non-crystalline Si$_{0.5}$Mg$_{0.28}$Al$_{0.22}$O$_x$; DFT (r2SCAN) (remark: a learned potential made the glass); static relative permittivity ε$_r$: 6.73
bixbyite Lu$_2$O$_3$(110)/cubic In$_2$O$_3$(110) interface; r2SCAN+rVV10; ideal work of separation: 3.24 J m-2; shortest interfacial contact distance: 2.15 Å; interfacial dipole energy: -1.23 eV
MgTiIrAl (No. 216), vacant Al site (Va$_{Al}$); hybrid DFT (HSE06); charge-state transition level (1−/0) referenced to the VBM: 0.01 eV; charge-state transition level (1−/0) under the CBM: 1.61 eV; charge-state transition level (2−/1−) referenced to the VBM: 0.04 eV; charge-state transition level (2−/1−) under the CBM: 1.58 eV; charge-state transition level (3−/2−) referenced to the VBM: 0.10 eV; charge-state transition level (3−/2−) under the CBM: 1.53 eV
Ru$_2$TiGe (No. 123); DFT (r2SCAN); density of states at the Fermi level: 0.043 per eV per atom
Mg$_8$CuAg$_7$Sb$_8$ (No. 5); r2SCAN+rVV10; crystal density: 6.32 g cm⁻³; signed distance to the hull of all other phases (positive above): 25 meV/atom; E$_{coh}$: 2.89 eV per atom
Pt$_5$Sn$_2$ (No. 123); DFT (r2SCAN); interband part of Im ε(ω) at a photon energy of 0.5 eV: 18; interband part of Im ε(ω) at a photon energy of 0.75 eV: 38; interband part of Im ε(ω) at a photon energy of 1 eV: 49; interband part of Im ε(ω) at a photon energy of 1.25 eV: 54; interband part of Im ε(ω) at a photon energy of 1.5 eV: 52; interband part of Im ε(ω) at a photon energy of 2 eV: 29
BaPdP (No. 194); OFR2 (remark: doubtful: it includes the strain energy of another functional's geometry); ΔE$_f$: -1.02 eV per atom
Cu$_2$HfSSe$_2$ (No. 2), neutral Xe in an interstitial position (Xe$_{i}$), vs. pure elements, 24 atoms/cell; DFT (r2SCAN); ΔE$_f$: 6.67 eV